cubic Mn₄Ni₃Pd [Im3̄m, no. 229] by LDA -> magnetic moment 0.00 μB per formula unit
tetragonal CoCu₅Al [I4mm, no. 107] by PBEsol (remark: another spin order may be lower) -> net moment 1.60 μB/formula unit
monoclinic KGdPdO₃ [C2/m, no. 12] by r2SCAN+rVV10 -> magnetic moment 0.00 μB/formula unit
Al6Ge5 [R-3c] by HSE06 -> total spin moment per formula unit 0.00 μB
triclinic NaMn(SO₄)₂ [P1̄, no. 2] by r2SCAN+U -> magnetic moment 4.00 μB/formula unit
monoclinic Ag₂HgSnTe₃S [Cm, no. 8] by r2SCAN+rVV10 -> net moment m per formula unit 0.00 μ_B
trigonal K₂Si₄O₉ [P3̄, no. 147] by r2SCAN -> total spin moment 0.00 μB/formula unit
tetragonal Ba₄SrMg [P4/mmm, no. 123] by r2SCAN -> total spin moment 0.34 μB per formula unit
tetragonal Nb₂RuFe [P4/mmm, no. 123] by PBE (remark: another spin order may be lower) -> total magnetic moment 1.48 μB/formula unit
orthorhombic AlCrO₂Cl₂ [Pmm2, no. 25] by r2SCAN+D3(BJ) (remark: other calculations of this phase find no net moment) -> total spin moment per formula unit 3.0 μB
anilite (Cu₇S₄) by r2SCAN+rVV10 -> net moment m per formula unit 0.00 μ_B
Ni8N [Fm-3m] by HISS -> net magnetic moment 5.37 μB/formula unit
rhombohedral CaY₂CF₄ [R3m, no. 160] by r2SCAN -> magnetic moment 0.00 μB/formula unit
orthorhombic MgGaON [Pca2₁, no. 29] by r2SCAN -> magnetic moment 0.00 μB/formula unit
Tl2MnO4 [Fddd] by r2SCAN+rVV10 -> magnetic moment per formula unit 1.00 μB
orthorhombic MgSnO₂F₂ [Pmmm, no. 47] by r2SCAN -> total spin moment 0.00 μB per formula unit
orthorhombic Mo₂VSnS₈ [Imm2, no. 44] by LDA (remark: another spin order may be lower) -> total magnetic moment 0.77 μB per formula unit
monoclinic MnSTe [P2/m, no. 10] by HSE06 -> net moment 3.18 μB/formula unit
PuPd2 [Fd-3m] by r2SCAN (remark: another spin order may be lower) -> magnetic moment 5.50 μB per formula unit
tetragonal CaMnSi [P4/nmm, no. 129] by r2SCAN -> magnetic moment per formula unit 0.00 μB
RbZnSb [P63/mmc] by r2SCAN+rVV10 -> total spin moment 0.00 μB per formula unit
GdSn2TaV8O28 [P-1] by r2SCAN (remark: the magnetic order is undecided) -> total spin moment per formula unit 7.00 μB
trigonal GaGe₂Te [P3̄m1, no. 164] by r2SCAN+rVV10 -> total spin moment 0.00 μB/formula unit
orthorhombic NaV₂O₄ [Pnma, no. 62] by r2SCAN -> total spin moment 3.00 μB/formula unit
orthorhombic Pd₆Be [I222, no. 23] by r2SCAN -> total spin moment per formula unit 0.00 μB
Ca3RuO5 [Cc] by r2SCAN -> total magnetic moment 0.00 μB/formula unit
orthorhombic GdScPt₂ [Pnma, no. 62] by r2SCAN -> net moment per formula unit 7.23 μB
orthorhombic YSbSe₃ [Pnma, no. 62] by r2SCAN+rVV10 -> magnetic moment 0.00 μB per formula unit
orthorhombic CoFe₂TeSe₂ [Pmmn, no. 59] by r2SCAN -> total magnetic moment per formula unit 0.00 μB
Li8Sb2Te [I4/mmm] by r2SCAN -> magnetic moment per formula unit 0.00 μB
orthorhombic Y₂Ge [Ima2, no. 46] by r2SCAN (remark: the magnetic order is undecided) -> total magnetic moment 0.05 μB per formula unit
monoclinic Ca₁₀VO₄(PO₄)₅F₂ [Pm, no. 6] by r2SCAN -> net moment 0.00 μB/formula unit